Cs₂AlBS₄ in Fddd by DFT-HSE06 → calculated band gap 4.2 eV
LiInPb2O6 in R3, neutral Pb vacancy (site 2 of 2), 30-atom cell, from the pure elements by AM05 (remark: doubtful: it includes the strain energy of another functional's geometry) → formation enthalpy 8.4 eV